Calculated properties

Q: What does r2SCAN+rVV10 with HSE06 band edges give for a Zn_i center in sphalerite ZnTe?
A: The no-phonon line energy for hole trapping by the defect in charge state 0 is 1.19 eV, the lattice relaxation energy for hole capture by the 0 charge state is 0.17 eV, the average phonon energy for hole capture in charge state 0 is 19 meV, the lower bound on the HR factor for hole capture at charge 0 is 8.6, the ΔEb (classical, nonradiative hole capture, q = 0) is 1.60 eV and the emission maximum assuming radiative hole capture by a center of charge 0 is 1.03 eV.

Task: estimate the PBEsol result for Al2PAs in Pmn21 (+1.2% uniaxial strain along [010]).
Answer: volume per atom 21.8 Å^3/atom

Task: estimate the HSE06 result for the (010) surface of Sr2TmTaO6 in P21/c (ending in O over O and SrO, from the bulk band edges) (remark: 4f levels left out).
Answer: surface electron affinity χ 1.75 eV

Q: What does r2SCAN give for BaAg2 in No. 141?
A: The Ba-site Vzz is 2.58 ×10²¹ V/m², the quadrupole asymmetry parameter for barium is 0.00, the Ba quadrupolar coupling constant CQ (absolute value) is 14.7 MHz, the max. NQR freq. (Ba) is 7.35 MHz, the Ag-site Vzz is 9.73 ×10²¹ V/m² and the quadrupole asymmetry parameter for silver is 0.37.

Task: estimate the r2SCAN result for Zn3Ta2O8(001) in No. 15 (top layer half a layer of Zn, then O, O, Ta, 2 O, Zn, 2 O, Ta, O, O, 2 Zn and O, from the bulk band edges).
Answer: E_vac − E_VBM 7.76 eV

Task: estimate the PET-OMat-S (machine-learned potential) result for YCu2Ni2In in No. 115.
Answer: enthalpy of formation -0.32 eV atom⁻¹

Q: What does r2SCAN+U shifted to the HSE06 gap give for LaCr(PO4)2 in No. 147?
A: The long-wavelength index of refraction is 1.80, the ε∞ is 3.23, the RI at 589 nm is 1.82, the birefringence Δn at long wavelengths is 0.024, the birefringence (λ = 589 nm) is 0.025 and the Abbe number (νd) is 51.

Task: estimate the r2SCAN with HSE06 band edges result for a film of crystalline Hf3ZrN4 on a-HfSiO4, with 2 O/nm² at the interface (remark: a learned potential made the glass; doubtful).
Answer: p-type Schottky barrier 4.658 eV

Q: What does r2SCAN give for Ti2W3N5 in No. 8?
A: The crystal density is 12.07 g/cm³, the energy of cohesion is 6.74 eV atom⁻¹ and the N(EF) is 0.25 per eV per atom.

Q: What does r2SCAN+rVV10 give for TiN(100) on WSi2(001), lattice match 2?
A: The ideal work of separation is 1.98 J/m^2, the minimum distance across the interface d_min is 1.87 Å and the CPD is -1.81 eV.

Q: What does r2SCAN give for Zr3Fe5Co3Al in R3m?
A: The g(EF) is 0.68 per eV per atom.

Task: estimate the r2SCAN result for Ti3V2Sn3 in No. 193.
Answer: net magnetization 0.00 Bohr magnetons per atom

Q: What does r2SCAN give for AuGaSe2 in No. 166?
A: The volume per atom is 23.7 Å^3/atom.

Task: estimate the r2SCAN result for TaMnGe in No. 62.
Answer: Ta-site Vzz -7.02 ×10²¹ V/m², quadrupole asymmetry parameter for tantalum 0.36, Ta quadrupolar coupling constant CQ (absolute value) 538 MHz, max. NQR freq. (Ta) 114 MHz, Mn-site Vzz 1.88 ×10²¹ V/m² and quadrupole asymmetry parameter for manganese 0.77

Q: What does an optimally tuned hybrid with spin-orbit coupling give for Bi3(TeO6)(BO3) in No. 173 (single point on the r2SCAN geometry)?
A: The computed energy band gap is 4.05 eV.

Q: What does r2SCAN+rVV10 with HSE06 band edges give for a Cu_Mg center in Cu2MgSnTe4 in No. 82?
A: The (0/-1) CTL above the VBM is 0.05 eV and the (0/-1) CTL below the CBM is 0.66 eV.

Q: What does r2SCAN+rVV10 give for C13H13NO3 in No. 4?
A: The computed energy band gap is 3.28 eV.

Q: What does PBEsol give for MnPtCoNi5 in No. 123?
A: The minimum optical phonon frequency ω_min at the Γ point (imaginary modes negative) is 125.1 cm⁻¹.

Q: What does r2SCAN with spin–orbit coupling give for AcMnO2S in Cmcm?
A: The MAE density is 1.04 MJ/m³ and the magnetocrystalline anisotropy (MCA) is 0.60 meV per magnetic atom.

Q: What does r2SCAN give for ordered BaAgAs0.5Sb0.5 in No. 187?
A: The lattice parameter a is 4.755 Å and the lattice parameter c is 9.150 Å.

Q: What does r2SCAN+rVV10 with HSE06 band edges give for R-3m Bi(01-12) on R-3m Ba3V2O8(0001) (remark: this method failed a lab check: a barrier's change between two metals on one substrate)?
A: The n-type Schottky barrier is 2.98 eV and the p-type Schottky barrier is 2.36 eV.

Task: estimate the SevenNet-0+D3(BJ) (machine-learned potential) result for ZrP2O6F2 in No. 164 (under biaxial strain of +3% in the (0001) plane).
Answer: volume per atom 13.6 Å^3/atom

Task: estimate the optB86b-vdW result for Pd3Al in No. 225.
Answer: average DOS within approximately ±0.2 eV of the Fermi level 0.389 states/eV per atom and mean Fermi velocity ⟨vF⟩ 6.245 10⁵ m/s

Q: What does r2SCAN+DMFT at 600 K with a fixed double counting, paramagnetic give for FePd2Ge3 in No. 62 (double counting: fixed, bands: r2scan, kelvin: 600)?
A: The charge gap of the paramagnetic DMFT solution is 0.0 eV, the m*/m_band (DMFT) is 1.33, the DMFT Sommerfeld coefficient Cel/T per formula unit is 8.1 mJ/(mol K²), the largest PM-state long-lived site magnetic moment along one axis calculated with DMFT is 0.35 Bohr magnetons and the largest DMFT instantaneous on-site magnetic moment (z component) is 1.72 Bohr magnetons.

Task: estimate the r2SCAN with HSE06 band edges result for 6H-SiC(000-1) contacted by ZrRu2 (remark: this method failed its lab check).
Answer: n-type Schottky barrier 1.26 eV and p-type Schottky barrier 1.64 eV

Q: What does r2SCAN+rVV10 give for a-Al2O3-HfO2-SiO2 (molar ratio 30.7:51:18.3) (remark: a learned potential made the glass)?
A: The volumetric mass density is 5.95 g/cm³.

Q: What does r2SCAN+SOC give for BaPdLiIn in No. 160?
A: The average DOS within approximately ±0.2 eV of the Fermi level is 0.803 states/eV per atom and the mean Fermi velocity ⟨vF⟩ is 3.710 10⁵ m/s.

Q: What does HSE12 give for Ti4CoGa3 in No. 123?
A: The computed energy band gap is 0.00 eV.

Task: estimate the HSE06 with spin–orbit coupling result for mobile electrons in ordered Cd0.5Zn0.5S in No. 26.
Answer: 300 K Seebeck coefficient when doped to 1e+18 carriers per cubic centimeter -281 μV/K, 300 K Seebeck coefficient when doped to 1e+19 carriers per cubic centimeter -112 μV/K and 300 K Seebeck coefficient when doped to 1e+20 carriers per cubic centimeter -29 μV/K

Q: What does r2SCAN+rVV10 with HSE06 band edges give for the triclinic HfZrO4(101) [baddeleyite (-101)]/CaMg2N2(10-11) heterointerface?
A: The VBO (HfZrO4 − CaMg2N2) is -2.82 eV and the CBO (HfZrO4 − CaMg2N2) is -0.76 eV.

Q: What does r2SCAN give for Gd2AlGe6 in No. 12?
A: The C11 is 124 GPa, the C12 is 74.8 GPa, the C13 is 44.2 GPa, the C22 is 127 GPa, the C23 is 39.9 GPa and the C33 is 157 GPa.

Q: What does r2SCAN give for ordered Zr2.5Ti0.5In2 in No. 123?
A: The imaginary part of the interband dielectric function at 0.5 eV is 55, the imaginary part of the interband dielectric function at 0.75 eV is 26, the imaginary part of the interband dielectric function at 1 eV is 24, the imaginary part of the interband dielectric function at 1.25 eV is 27, the imaginary part of the interband dielectric function at 1.5 eV is 23 and the imaginary part of the interband dielectric function at 2 eV is 18.